Fe2RhSe4 (space group C2/m, #12)
functional: r²SCAN+rVV10
energy above the convex hull: 99 meV/atom
atomisation energy per atom: 4.13 eV/atom
DOS(E_F): 0.42 per eV per atom
bare Sommerfeld coefficient: 6.93 mJ/(mol K²)
crystallographic density D_x: 6.48 g cm⁻³

Ta8Mn (space group I4/mmm, #139)
functional: r2SCAN
energy above the convex hull: 62 meV/atom
atomisation energy per atom: 7.41 eV/atom
DOS(E_F): 1.10 per eV per atom
bare Sommerfeld coefficient: 23.22 mJ/(mol K²)
crystallographic density D_x: 15.85 g cm⁻³
spin-orbit-corrected formation energy per atom: 0.022 eV/atom